{"compound": "ScPd9Sb2 (scandium palladium antimonide)", "space_group": "P4/mmm", "method": "DFT (r2SCAN)", "unscreened plasma energy of free electrons [eV]": 2.85, "least unscreened plasma energy over polarisations [eV]": 2.01, "sunlight absorbed by an opaque piece [%]": 39, "daylight through a 10 nm film [%]": 16, "width of hyperbolic range [eV]": 0.00, "mean interband ε2 from 800 to 2500 nm": 43}
{"compound": "Mg-Cu compound MgCu", "space_group": "Pm-3m", "method": "DFT (r2SCAN)", "unscreened plasma energy of free electrons [eV]": 8.67, "lowest plasmon [eV]": 12.03, "plasmonic quality −ε1/ε2 at 633 nm": 0.76, "sunlight absorbed by an opaque piece [%]": 18, "daylight through a 10 nm film [%]": 21, "mean interband ε2 from 800 to 2500 nm": 16}
{"compound": "Y-Pd-Zn-Sn compound Y2Pd4ZnSn3", "space_group": "P-4m2", "method": "DFT (r2SCAN)", "unscreened plasma energy of free electrons [eV]": 4.45, "least unscreened plasma energy over polarisations [eV]": 3.25, "lowest plasmon [eV]": 12.93, "plasmonic quality −ε1/ε2 at 633 nm": 0.58, "sunlight absorbed by an opaque piece [%]": 38, "daylight through a 10 nm film [%]": 44}
{"compound": "Li-Au-Cd compound Li2Au5Cd", "space_group": "I4/mmm", "method": "DFT (r2SCAN)", "unscreened plasma energy of free electrons [eV]": 7.77, "plasmonic quality −ε1/ε2 at 633 nm": 2.5, "sunlight absorbed by an opaque piece [%]": 20, "daylight through a 10 nm film [%]": 44, "width of hyperbolic range [eV]": 0.00, "mean interband ε2 from 800 to 2500 nm": 24}
{"compound": "Ba-Zn-In compound Ba3Zn2In4", "space_group": "C2/m", "method": "DFT (r2SCAN)", "unscreened plasma energy of free electrons [eV]": 1.83, "least unscreened plasma energy over polarisations [eV]": 1.48, "lowest plasmon [eV]": 10.34, "plasmonic quality −ε1/ε2 at 633 nm": 0.22, "sunlight absorbed by an opaque piece [%]": 42, "daylight through a 10 nm film [%]": 27}
{"compound": "Ta4Ni2N (tantalum nickel nitride)", "space_group": "Fd-3m", "method": "DFT (r2SCAN)", "unscreened plasma energy of free electrons [eV]": 2.24, "lowest plasmon [eV]": 21.32, "sunlight absorbed by an opaque piece [%]": 45, "daylight through a 10 nm film [%]": 21, "mean interband ε2 from 800 to 2500 nm": 38}
{"compound": "Zr-Rh-Ir-Zn compound Zr3RhIr2Zn3", "space_group": "P-62m", "method": "DFT (r2SCAN)", "unscreened plasma energy of free electrons [eV]": 3.42, "least unscreened plasma energy over polarisations [eV]": 3.27, "lowest plasmon [eV]": 15.39, "sunlight absorbed by an opaque piece [%]": 43, "daylight through a 10 nm film [%]": 24, "width of hyperbolic range [eV]": 0.00}
{"compound": "Y-Ru-Ga compound Y6Ru2Ga", "space_group": "Immm", "method": "DFT (r2SCAN)", "unscreened plasma energy of free electrons [eV]": 1.60, "least unscreened plasma energy over polarisations [eV]": 1.52, "lowest plasmon [eV]": 12.58, "plasmonic quality −ε1/ε2 at 633 nm": 0.05, "sunlight absorbed by an opaque piece [%]": 43, "daylight through a 10 nm film [%]": 21}
{"compound": "Ca-La-Mg-Au compound CaLaMg2Au4", "space_group": "R-3m", "method": "DFT (r2SCAN)", "unscreened plasma energy of free electrons [eV]": 4.74, "least unscreened plasma energy over polarisations [eV]": 3.67, "lowest plasmon [eV]": 10.34, "plasmonic quality −ε1/ε2 at 633 nm": 0.76, "sunlight absorbed by an opaque piece [%]": 33, "daylight through a 10 nm film [%]": 39}
{"compound": "Hf3AlB8 (hafnium aluminum boride)", "space_group": "P6/mmm", "method": "DFT (r2SCAN)", "unscreened plasma energy of free electrons [eV]": 4.04, "least unscreened plasma energy over polarisations [eV]": 3.58, "lowest plasmon [eV]": 22.54, "sunlight absorbed by an opaque piece [%]": 46, "daylight through a 10 nm film [%]": 24, "width of hyperbolic range [eV]": 0.00}
{"compound": "Y-Au-Ga compound Y2AuGa2", "space_group": "C2/m", "method": "DFT (r2SCAN)", "unscreened plasma energy of free electrons [eV]": 2.86, "least unscreened plasma energy over polarisations [eV]": 2.11, "lowest plasmon [eV]": 13.38, "plasmonic quality −ε1/ε2 at 633 nm": 0.24, "sunlight absorbed by an opaque piece [%]": 46, "daylight through a 10 nm film [%]": 36}
{"compound": "Mg-Pd-Au compound Mg5PdAu4", "space_group": "P4/mmm", "method": "DFT (r2SCAN)", "unscreened plasma energy of free electrons [eV]": 7.90, "least unscreened plasma energy over polarisations [eV]": 7.44, "lowest plasmon [eV]": 14.22, "plasmonic quality −ε1/ε2 at 633 nm": 2.4, "sunlight absorbed by an opaque piece [%]": 15, "daylight through a 10 nm film [%]": 29}
{"compound": "Li3La3InSi2", "space_group": "P-62m", "method": "DFT (r2SCAN)", "unscreened plasma energy of free electrons [eV]": 2.15, "least unscreened plasma energy over polarisations [eV]": 1.33, "lowest plasmon [eV]": 12.27, "sunlight absorbed by an opaque piece [%]": 49, "daylight through a 10 nm film [%]": 22, "width of hyperbolic range [eV]": 0.00}
{"compound": "RhIn6Sb2", "space_group": "P-62m", "method": "r²SCAN+rVV10", "unscreened plasma energy of free electrons [eV]": 4.71, "least unscreened plasma energy over polarisations [eV]": 4.58, "lowest plasmon [eV]": 12.51, "plasmonic quality −ε1/ε2 at 633 nm": 0.53, "sunlight absorbed by an opaque piece [%]": 29, "daylight through a 10 nm film [%]": 15}
{"compound": "BaNiSi (barium nickel silicide)", "space_group": "Cmce", "method": "DFT (r2SCAN)", "unscreened plasma energy of free electrons [eV]": 2.98, "least unscreened plasma energy over polarisations [eV]": 1.76, "lowest plasmon [eV]": 11.03, "plasmonic quality −ε1/ε2 at 633 nm": 0.10, "sunlight absorbed by an opaque piece [%]": 53, "daylight through a 10 nm film [%]": 45}
{"compound": "Sc-Pd-Ga compound ScPdGa", "space_group": "P6_3/mmc", "method": "DFT (r2SCAN)", "unscreened plasma energy of free electrons [eV]": 5.17, "least unscreened plasma energy over polarisations [eV]": 4.55, "lowest plasmon [eV]": 13.47, "plasmonic quality −ε1/ε2 at 633 nm": 0.14, "sunlight absorbed by an opaque piece [%]": 43, "daylight through a 10 nm film [%]": 33}
{"compound": "Y3GaN2", "space_group": "P63/mmc", "method": "DFT (r2SCAN)", "unscreened plasma energy of free electrons [eV]": 3.70, "least unscreened plasma energy over polarisations [eV]": 1.24, "lowest plasmon [eV]": 13.00, "plasmonic quality −ε1/ε2 at 633 nm": 0.30, "sunlight absorbed by an opaque piece [%]": 53, "daylight through a 10 nm film [%]": 49}
{"compound": "Y4SbAs2Se", "space_group": "P2/m", "method": "r²SCAN+rVV10", "unscreened plasma energy of free electrons [eV]": 3.73, "least unscreened plasma energy over polarisations [eV]": 3.65, "lowest plasmon [eV]": 1.07, "width of clear window above plasmon [eV]": 0.06, "sunlight absorbed by an opaque piece [%]": 64, "daylight through a 10 nm film [%]": 47}
{"compound": "Ba-Mg-Zn-Al compound BaMgZn2Al", "space_group": "I-4m2", "method": "DFT (r2SCAN)", "unscreened plasma energy of free electrons [eV]": 4.31, "least unscreened plasma energy over polarisations [eV]": 4.25, "lowest plasmon [eV]": 10.77, "plasmonic quality −ε1/ε2 at 633 nm": 0.06, "sunlight absorbed by an opaque piece [%]": 39, "daylight through a 10 nm film [%]": 22}
{"compound": "Ba2ScP2 (barium scandium phosphide)", "space_group": "Ibam", "method": "r²SCAN+rVV10", "unscreened plasma energy of free electrons [eV]": 2.11, "least unscreened plasma energy over polarisations [eV]": 2.03, "lowest plasmon [eV]": 10.54, "sunlight absorbed by an opaque piece [%]": 72, "daylight through a 10 nm film [%]": 69, "width of hyperbolic range [eV]": 0.00}
{"compound": "Ba-Au-Ga compound Ba2Au5Ga2", "space_group": "P4/mmm", "method": "DFT (r2SCAN)", "unscreened plasma energy of free electrons [eV]": 5.17, "lowest plasmon [eV]": 10.73, "plasmonic quality −ε1/ε2 at 633 nm": 0.21, "sunlight absorbed by an opaque piece [%]": 38, "daylight through a 10 nm film [%]": 39, "width of hyperbolic range [eV]": 0.00}
{"compound": "Lu-Pd-Pb compound Lu2Pd2Pb", "space_group": "P4/mbm", "method": "DFT (r2SCAN)", "unscreened plasma energy of free electrons [eV]": 4.75, "least unscreened plasma energy over polarisations [eV]": 3.93, "lowest plasmon [eV]": 13.46, "plasmonic quality −ε1/ε2 at 633 nm": 0.12, "sunlight absorbed by an opaque piece [%]": 39, "daylight through a 10 nm film [%]": 25}
{"compound": "Eu5V3O7S6", "space_group": "Pmmn", "method": "DFT (r2SCAN)", "unscreened plasma energy of free electrons [eV]": 0.50, "least unscreened plasma energy over polarisations [eV]": 0.28, "lowest plasmon [eV]": 16.59, "sunlight absorbed by an opaque piece [%]": 74, "daylight through a 10 nm film [%]": 65, "width of hyperbolic range [eV]": 0.00}
{"compound": "LaPdCd2", "space_group": "Cmcm", "method": "DFT (r2SCAN)", "unscreened plasma energy of free electrons [eV]": 3.49, "least unscreened plasma energy over polarisations [eV]": 2.44, "lowest plasmon [eV]": 10.39, "sunlight absorbed by an opaque piece [%]": 43, "daylight through a 10 nm film [%]": 21, "width of hyperbolic range [eV]": 0.00}